First-principles data

rVV10 predicts that CuAlCOCl4 (space group P-1) (remark: without LO-TO splitting) has a top zone-centre optical mode of 2078 1/cm.
rVV10 gives C11H7AuIN (space group P-1) (at 4 GPa) (remark: doubtful: the cell isn't fully relaxed; without LO-TO splitting) a top zone-centre optical mode of 3164 1/cm.
DFT-r2SCAN predicts that β-Li3N (space group P63/mmc) (remark: has imaginary modes; without LO-TO splitting) has a top zone-centre optical mode of 628 1/cm.
MACE-MPA-0 (machine-learned potential) predicts that HgSbOSe (space group C2) (remark: doubtful; without LO-TO splitting) has a top zone-centre optical mode of 513 1/cm.
r2SCAN+U predicts that ZnCrTiS$_{4}$ (space group No. 74) (remark: without LO-TO splitting) has a top zone-centre optical mode of 390 1/cm.
DFT-HSE06 predicts that CdZn$_{2}$STe$_{2}$ (space group No. 21) (remark: without LO-TO splitting) has a top zone-centre optical mode of 250 1/cm.
DFT-r2SCAN predicts that Sr$_{3}$W$_{2}$O$_{9}$ (space group No. 167) (remark: has imaginary modes; without LO-TO splitting) has a top zone-centre optical mode of 881 1/cm.
PET-OMat-S (machine-learned potential) gives In2Ga3Al2N7 (space group R3m) (remark: without LO-TO splitting) a top zone-centre optical mode of 748 1/cm.
DFT-PBEsol predicts that CdZn$_{3}$Se$_{2}$Te$_{2}$ (space group No. 8) ((001) biaxial strain, ε$_{∥}$ = +3.6%, ε$_{⊥}$ = 0) (remark: without LO-TO splitting) has a top zone-centre optical mode of 184 1/cm.
HSE12 gives rhombohedral elemental bismuth (remark: without LO-TO splitting) a top zone-centre optical mode of 121 1/cm. Experimentally, it has a highest zone-centre phonon of 100 cm⁻¹ (rhombohedral, inelastic neutron scattering).
DFT-r2SCAN predicts that YNiHgSi$_{2}$ (space group No. 119) (remark: without LO-TO splitting) has a top zone-centre optical mode of 477 1/cm.
r2SCAN+D3(BJ) predicts that TaNbPt$_{2}$S$_{6}$Se$_{2}$ (space group No. 8) ((001) biaxial strain, ε$_{∥}$ = -4.5%, ε$_{⊥}$ = 0) (remark: without LO-TO splitting) has a top zone-centre optical mode of 422 1/cm.
DFT-r2SCAN gives Zn$_{2}$AlAsO$_{6}$ (space group No. 15) (remark: without LO-TO splitting) a top zone-centre optical mode of 767 1/cm.
HISS gives La2AsSe (space group P4/mmm) (remark: without LO-TO splitting) a top zone-centre optical mode of 181 1/cm.
vdW-DF3-opt2 predicts that bismuthyl fluoride (space group No. 156) (remark: without LO-TO splitting) has a top zone-centre optical mode of 363 1/cm.
DFT-r2SCAN predicts that Pr3OsO7 (space group Cmcm) (remark: has imaginary modes; without LO-TO splitting) has a top zone-centre optical mode of 772 1/cm.
MACE-MPA-0 (machine-learned potential) predicts that ScInO$_{3}$ (space group No. 148) (remark: without LO-TO splitting) has a top zone-centre optical mode of 583 1/cm.
DFT-r2SCAN gives SrSnS$_{3}$ (space group No. 167) (in the BaSnS$_{3}$ lattice) (remark: without LO-TO splitting) a top zone-centre optical mode of 317 1/cm.
DFT-r2SCAN gives CaGe$_{3}$ (space group No. 139) (remark: without LO-TO splitting) a top zone-centre optical mode of 224 1/cm.
DFT-PBEsol gives Sn$_{4}$SSe$_{2}$Te (space group No. 99) (remark: without LO-TO splitting) a top zone-centre optical mode of 199 1/cm.
PET-MAD-S 1.6 (machine-learned potential) predicts that Cu$_{2}$ZnGeSe$_{2}$Te$_{2}$ (space group No. 42) (remark: without LO-TO splitting) has a top zone-centre optical mode of 234 1/cm.
MACE-MPA-0 (machine-learned potential) gives MgHg$_{3}$Se$_{3}$Te (space group No. 156) (remark: without LO-TO splitting) a top zone-centre optical mode of 250 1/cm.
DFT-r2SCAN gives CuSc2AsS2 (space group I-4m2) (remark: without LO-TO splitting) a top zone-centre optical mode of 354 1/cm.
BEEF-vdW predicts that Rh$_{2}$ZnGe (space group No. 123) (remark: without LO-TO splitting) has a top zone-centre optical mode of 220 1/cm.